crystal	symmetry	system	theory	μe (AMSET, 600 K) [cm² V⁻¹ s⁻¹]	μe (AMSET, 600 K, second-best axis) [cm² V⁻¹ s⁻¹]	relative contribution of polar optical phonons to electron scattering in the pure crystal at 600 K [%]	polar optical phonon scattering rate of electrons in the pure crystal at 600 K [per ps]	μe (n = 10¹⁹ cm⁻³, 600 K, AMSET) [cm² V⁻¹ s⁻¹]	electrical conductivity at an electron concentration of 10¹⁹ cm⁻³ and 600 K (AMSET) [S/cm]
HfI2	P63/mmc	temperature: 600, bands: hse06, carriers: electrons, doping: 19	AMSET without the carriers' screening of phonons (r2SCAN's bands fitted to HSE06's, with spin-orbit coupling)	446	420	27	2.0	124	199
Cd2MgSb4Zn	P21	temperature: 600, bands: hse06, carriers: electrons, doping: 19	AMSET without the carriers' screening of phonons (r2SCAN's bands fitted to HSE06's, with spin-orbit coupling)	180	184	93	37.5	153	245